Calculated properties

Cs₃Rb₂Br₂Cl₃ [I4/mmm, no. 139] by r²SCAN+rVV10 -> energy of formation -2.17 eV per atom
ZnCu₂Ge [Fm-3m, no. 225] by r2SCAN -> energy of formation 0.13 eV per atom
Zr2IBr3 [P3m1] by r²SCAN+rVV10 -> energy of formation -1.37 eV per atom
KBaCd₂Tl₂ [P6₃/mmc, no. 194] by r2SCAN -> energy of formation -0.27 eV per atom
Cs₃Mn₃V₄O₁₆ [P-1, no. 2] by r²SCAN+U -> energy of formation -2.33 eV per atom
LiMgF₃ [R-3, no. 148] by r2SCAN -> energy of formation -3.55 eV per atom
TlFe₂S₂ [I4/mmm, no. 139] by PBEsol -> energy of formation -0.49 eV per atom
LaPtH₅ [Pmc2₁, no. 26] by r2SCAN -> energy of formation -0.53 eV per atom
ScGe2TaO6 [Pmm2] by PBEsol -> energy of formation -2.26 eV per atom
W₂RuPt [Pmm2, no. 25] by PBEsol -> energy of formation -0.13 eV per atom
YCdSn₂ [Amm2, no. 38] by LAK (remark: doubtful: it includes the strain energy of another functional's geometry) -> energy of formation -0.14 eV per atom
NbReCl₆ [Fm-3m, no. 225] by r2SCAN -> energy of formation -0.84 eV per atom
ZnCoO(PO₄) [C2/c, no. 15] by r²SCAN+U -> energy of formation -1.90 eV per atom
Ba2PbTeO6 [R-3] by r2SCAN -> energy of formation -2.11 eV per atom
AlNbO4 [F-43m] by r2SCAN -> energy of formation -2.98 eV per atom
Mn2NiAuSn2 [P-4m2] by r2SCAN -> energy of formation -0.23 eV per atom
NaMg₂Se₂Cl [Pmc2₁, no. 26], spin-paired calculation by r2SCAN -> energy of formation -1.63 eV per atom
KMg₂GaF₆ [R3m, no. 160] by r2SCAN -> energy of formation -3.23 eV per atom
Ni₂B [I4/mcm, no. 140] by LDA (remark: doubtful: it includes the strain energy of another functional's geometry) -> energy of formation -0.38 eV per atom [observed: formation enthalpy -63.8 kJ/mol (tetragonal, 298 K)]
CdFeS₂ [R-3m, no. 166] by r2SCAN -> energy of formation -0.52 eV per atom
USeS [P4/nmm, no. 129] by r2SCAN -> energy of formation -1.64 eV per atom
Ga₃NP₂ [P3m1, no. 156] by PET-OMAD-S (machine-learned potential) -> energy of formation -0.26 eV per atom
NaAuSi [Imma, no. 74] by r²SCAN+rVV10 -> energy of formation -0.14 eV per atom
As₂Cl₄ [P-1, no. 2] by r²SCAN+D4 -> energy of formation -0.74 eV per atom